Computed values

compound  space group  functional  Λ_50 (r2SCAN+U phonon BTE, 300 K) [nm]  4-phonon to total scattering rate ratio τ_4ph⁻¹/τ_tot⁻¹ for heat-carrying modes (phonon BTE, r2SCAN+U, 300 K) [%]
CaMg6MnO8  P4/mmm  r2SCAN+U  78.6  7.9